* Rb5KSOTe in P4mm: PBEsol (remark: doubtful) mean electronic dielectric constant ε∞ 3.284, polarization-averaged long-wavelength refractive index 1.812
* Ti6CoNi in P-6m2: r²SCAN crystallographic density Dx 5.415 g/cc, mean nearest-neighbour (NN) spacing 2.595 angstrom, cell length a 2.928 angstrom, c-axis lattice parameter 16.72 angstrom, average distance from the Ti site to its 12 nearest neighbors 2.840 angstrom
* CuBi₃SrS₆ in Pmc2₁: r²SCAN Bi 6s orbital occupancy per atom 1.9, centre of gravity of the occupied Bi 6s states with respect to the top of the valence band -10.73 eV, Bi 6p orbital occupancy per atom 2.2, Cu 3d orbital occupancy per atom 9.8, centre of gravity of the occupied Cu 3d states with respect to the top of the valence band -1.52 eV, S 3p orbital occupancy per atom 4.8
* AmCrSrBaO₆ in C2/c: r2SCAN+U shifted to the HSE06 gap theoretical offset of the absorption onset above the band gap 0.19 eV, threshold energy for direct absorption of 10 per micrometer 2.04 eV, η_max of an ideal 0.5 μm thick solar cell (direct transitions only) 21.8 %
* tetragonal MnIr(110)/cubic lanthanum nitride (100): r2SCAN+rVV10 (remark: this method failed a lab check: work of separation) ideal work of separation (W_sep) 2.42 J/m²
* Ca5Si3 in I4/mcm, holes: r2SCAN with spin–orbit coupling (remark: The undoped crystal's own electrons and holes change the coefficient by 10 μV/K or more up to 10²¹ per cm³ at 300 K, up to 10²¹ at 600 K and up to 10²¹ at 900 K, and the second set's often at heavier doping and lower temperature too. Those values, of which some even have their sign reversed, hang on the overlap, and on giving electrons and holes the same relaxation time. r2SCAN can close a real gap. HSE06 gives these bands no gap) absolute Seebeck coefficient S(T = 900 K) at doping level N = 1e+18 cm⁻³ -33 uV/K, absolute Seebeck coefficient S(T = 900 K) at doping level N = 1e+19 cm⁻³ -32 uV/K, absolute Seebeck coefficient S(T = 900 K) at doping level N = 1e+20 cm⁻³ -27 uV/K, absolute Seebeck coefficient S(T = 900 K) at doping level N = 1e+21 cm⁻³ 20 uV/K
* orthorhombic Nb₂BaO₆ in C222₁, O vacancy migration, ion charge: -2, path: the easiest: HSE06 on a learned potential's paths migration energy ΔEm 1.47 eV
* In₃Rh₂TiZr₂ in Amm2: r²SCAN atomic volume 19.3 Å³/atom